Computed values

| compound | symmetry | functional | onset of direct absorption at 1 per μm [eV] | calculated onset above band gap [eV] | onset of direct absorption at 10 per μm [eV] | direct absorption at 589 nm [per μm] | efficiency of an ideal solar cell 0.5 μm thick by direct absorption [%] |
|---|---|---|---|---|---|---|---|
| triclinic C₁₀H₁₂IN₃O | P1̄, no. 2 | r²SCAN+rVV10 shifted to the HSE06 gap | 3.44 | 0.10 | 3.87 | 0.00 | 1.6 |